Simulation summary

Calculations on Sr2SiS4 (P21/m) with r2SCAN+rVV10 yield a self-trapped hole level depth of 1.83 eV and a stabilisation energy of the self-trapped hole relative to the delocalised hole of 0.56 eV.